First-principles data

Crystal  Symmetry  System  Method  Remark  Result
KYHgSe3  Cmcm, #63  -  r²SCAN+rVV10  -  number of electrons in occupied 3p states per K atom 6.0; K 3p-band center vs. VBM (occupied states) -13.57 eV; number of electrons in occupied 4d states per Y atom 1.8; number of electrons in occupied 5d states per Hg atom 9.9; Hg 5d-band center vs. VBM (occupied states) -6.84 eV; number of electrons in occupied 4p states per Se atom 4.9
FeGa2GeO6  C2/c, #15  -  r²SCAN+U  -  average on-site plus induced spin moment μs per Fe 4 μB
Sr2Li2MgO2Se2  I4/mmm  -  DFT-PBEsol  -  hole effective mass (harmonic mean over directions) 0.612 m0; isotropic shear modulus μ (Hill approximation) 47.19 GPa; E_Hill 112.7 GPa; c11 145.0 GPa; c12 48.70 GPa
BaSr3Ge2  Pmc2_1, #26  at 600 K  DFT-r2SCAN  -  median heat-carrier MFP 4.3 nm; median vg of heat-carrying phonons 1.6 km s⁻¹; thermal-conductivity-weighted median phonon lifetime 2.7 ps
CaHAsO4·2H2O  Cc  holes  r²SCAN+SOC  The holes are so heavy that they may hop rather than move in bands, which the calculation assumes  Seebeck coefficient S at T = 900 K and doping concentration 1e+18 cm⁻³ 842 uV/K; Seebeck coefficient S at T = 900 K and doping concentration 1e+19 cm⁻³ 644 uV/K; Seebeck coefficient S at T = 900 K and doping concentration 1e+20 cm⁻³ 446 uV/K; Seebeck coefficient S at T = 900 K and doping concentration 1e+21 cm⁻³ 246 uV/K
C9H11NOS  P-1, #2  -  r²SCAN+rVV10 shifted to the HSE06 gap  -  refractive index at 589 nm at 40° to the c axis 1.59; RI at 589 nm (vibration direction 27° from b) 1.73; refractive index at 589 nm for light polarized at 49° to a 2.08
VWS4  C2/m, #12  -  rVV10  -  enthalpy of formation -0.93 eV atom⁻¹
WMoF6  R-3, #148  -  DFT-HSE06  -  calculated direct gap Eg^dir 3.33 eV
NbRuSi  Pnma, #62  -  DFT-r2SCAN  -  ε1 at 633 nm 4.9; imaginary permittivity ε″ at 633 nm 27
C13H8BrI2NO  P-1, #2  -  r²SCAN+rVV10  -  mh* (9° from b*) 1.2 m0; hole effective mass mh* at 7° from [100] 5.2 m0
KH  Fm-3m  -  DFT-r2SCAN  -  CBM effective mass 0.53 m0
Zr2NiSi4SbTe  P4/nmm, #129  -  DFT-r2SCAN  -  magnetic moment 0.00 Bohr magnetons per atom
Ir2PdZn4  I4/mmm, #139  -  DFT-r2SCAN  -  reflection dip wavelength λ_dip 410 nm; minimum reflectance of the dip 43 %
YMnAl2  Cmcm, #63  -  DFT-r2SCAN  -  shear modulus G 57.8 GPa; modulus of elasticity in tension 139 GPa; Poisson ratio (ν) 0.21; crystallographic density Dx 4.24 g/cm³; bulk modulus −V(∂P/∂V) 78.6 GPa; universal anisotropy factor AU 0.62
TaNb4Ni4P4  I4/m, #87  -  DFT-r2SCAN  -  D(EF) with spin-orbit interaction 0.41 per eV per atom; E_coh with spin-orbit coupling 5.90 eV atom⁻¹
C13H13FN2OS  P-1, #2  -  r²SCAN+rVV10  -  magnitude of CQ(S) 34.8 MHz; highest S NQR frequency 18.4 MHz; electric field gradient (EFG) Vzz at fluorine nuclei 27.2 ×10²¹ V/m²; EFG asymmetry parameter η at the F site 0.17